First-principles data

orthorhombic RhNbTa₆ [Amm2, orthorhombic] by r²SCAN → tantalum 5d occupation number per atom 4.0, Ta 5d-band center vs. EF (occupied states) -1.96 eV, niobium 4d occupation number per atom 4.3, Nb 4d-band center vs. EF (occupied states) -1.99 eV, rhodium 4d occupation number per atom 8.2, Rh 4d-band center vs. EF (occupied states) -3.25 eV